DFT results

When LaYSi2 (space group No. 38) is calculated with r²SCAN, the energy above hull (E_hull) is 40 meV atom⁻¹, the cohesive energy is 5.16 eV atom⁻¹, the N(EF) is 0.50 per eV per atom, the bare electronic specific heat coefficient γ is 4.76 mJ/(mol K²) and the calculated density is 4.93 g/cm^3.
When Sc3Bi (space group No. 139) is calculated with r²SCAN, the energy above hull (E_hull) is 85 meV atom⁻¹, the cohesive energy is 4.00 eV atom⁻¹, the N(EF) is 0.54 per eV per atom, the bare electronic specific heat coefficient γ is 5.12 mJ/(mol K²), the calculated density is 5.95 g/cm^3 and the energy of formation including the spin-orbit interaction is -0.381 eV atom⁻¹.
We ran r²SCAN on La3Ir2Cu2Ge4 (space group No. 71) and found that its energy above hull (E_hull) is 0.0 meV atom⁻¹, its cohesive energy is 5.29 eV atom⁻¹, its N(EF) is 0.55 per eV per atom, its bare electronic specific heat coefficient γ is 14.2 mJ/(mol K²), its calculated density is 9.06 g/cm^3 and its energy of formation including the spin-orbit interaction is -0.799 eV atom⁻¹.
We ran r²SCAN on Sc4AuAlC2 (space group P-6m2) and found that its energy above hull (E_hull) is 101 meV atom⁻¹, its cohesive energy is 5.41 eV atom⁻¹, its N(EF) is 0.46 per eV per atom, its bare electronic specific heat coefficient γ is 8.56 mJ/(mol K²), its calculated density is 5.17 g/cm^3 and its energy of formation including the spin-orbit interaction is -0.615 eV atom⁻¹.
We ran r²SCAN on AgAu2Zn (space group No. 123) and found that its energy above hull (E_hull) is 0.0 meV atom⁻¹, its cohesive energy is 2.96 eV atom⁻¹, its N(EF) is 0.25 per eV per atom, its bare electronic specific heat coefficient γ is 2.40 mJ/(mol K²), its calculated density is 14.26 g/cm^3 and its energy of formation including the spin-orbit interaction is -0.164 eV atom⁻¹.
We ran r²SCAN on Ba2RhIr (space group No. 38) and found that its energy above hull (E_hull) is 33 meV atom⁻¹, its cohesive energy is 4.40 eV atom⁻¹, its N(EF) is 0.51 per eV per atom, its bare electronic specific heat coefficient γ is 4.76 mJ/(mol K²), its calculated density is 7.71 g/cm^3 and its energy of formation including the spin-orbit interaction is -0.234 eV atom⁻¹.
When Sc2Pt2Ag (space group No. 127) is calculated with r²SCAN, the energy above hull (E_hull) is 54 meV atom⁻¹, the cohesive energy is 5.46 eV atom⁻¹, the N(EF) is 0.64 per eV per atom, the bare electronic specific heat coefficient γ is 7.60 mJ/(mol K²), the calculated density is 10.55 g/cm^3 and the energy of formation including the spin-orbit interaction is -0.979 eV atom⁻¹.
When Ni2Rh9Ir (space group No. 123) is calculated with r²SCAN, the energy above hull (E_hull) is 21 meV atom⁻¹, the cohesive energy is 5.44 eV atom⁻¹, the N(EF) is 1.01 per eV per atom, the bare electronic specific heat coefficient γ is 28.7 mJ/(mol K²), the calculated density is 12.8 g/cm^3 and the energy of formation including the spin-orbit interaction is 0.011 eV atom⁻¹.